Simulation summary

formula & symmetry & functional & remark & magnetic moment [μB/formula unit] \\
\hline
sodium peroxide (Na$_2$O$_2$) & P-62m, #189 & r2SCAN & - & 0.00 \\
Ac$_4$TlTe$_3$ & I4/mmm, #139 & r2SCAN+rVV10 & - & 0.00 \\
TiCo$_3$S$_5$ & I-4, #82 & r2SCAN+rVV10 & the magnetic order is undecided & 0.00 \\
Al$_7$O$_2$F$_{17}$ & C2, #5 & r2SCAN & - & 0.00 \\
AlPtCo$_6$ & R-3m, #166 & r2SCAN & - & 11.74 \\
Pt2GeBi3 & Pm & r2SCAN & - & 0.00 \\
NiAuO$_2$ & C2/c, #15 & AM05 & another spin order may be lower & 0.73 \\
TlNaF$_2$ & Pbcm, #57 & r2SCAN & - & 0.00 \\